Calculated properties

When O on C's site next to P on Si's site in 4H-SiC in P63mc is calculated with HSE06 hybrid DFT (remark: shallow levels aren't counted), the maximum stable charge is 3 e and the most negative stable charge state is 1 e. We ran HSE06 hybrid DFT on the vacancy–Sn complex (VZn–SnZn) in wurtzite OZn (remark: shallow levels aren't counted) and found that its maximum stable charge is 2 e and its most negative stable charge state is 0 e. We ran HSE06 hybrid DFT on F on O's site next to Mg on Si's site in α-quartz SiO2 in P3221 (remark: the host may rearrange around F_O–Mg_Si(+2); shallow levels aren't counted) and found that its maximum stable charge is 2 e. We ran HSE06 hybrid DFT on the vacancy–Mg complex (VB–MgB) in h-BN (remark: Mg_B–v_B(+1) can rearrange into a lower defect; Mg_B–v_B can rearrange into a lower defect; shallow levels aren't counted) and found that its maximum stable charge is 1 e.